First-principles data

MgSeO4 (space group Cmcm)
functional: PBE+U
unit cell volume: 307.3 Å³
number of atoms in the cell: 24

CrRh₄CuGa₂ (space group P4/mmm)
functional: DFT (r2SCAN)
volume of the unit cell (Z = 1): 106.2 Å³
volume per atom: 13.27 Å³

CaNbRh₂ (space group P4/mmm)
functional: DFT (r2SCAN)
unit cell volume (Z = 1): 73.53 Å³

K₂PdBi₂ (space group Cmcm)
functional: DFT-PBE
unit-cell volume: 767.2 Å³
number of atoms in the cell: 20
volume per atom: 38.36 Å³

K2Hf3O6(O2) (space group Cmcm)
functional: hybrid DFT (HSE06)
volume of the unit cell (Z = 8): 1772 Å³

Y₂Pt₂Sn (space group Immm)
functional: DFT-PBEsol
volume of the unit cell (10 atoms): 214.0 Å³

AgIn17Ga11 (space group Cm)
functional: DFT (r2SCAN)
unit-cell volume (58 atoms): 1350 Å³

BaCdSbF (space group P4/nmm)
functional: r2SCAN+rVV10
volume of the conventional unit cell: 204.0 Å³
number of atoms in the cell: 8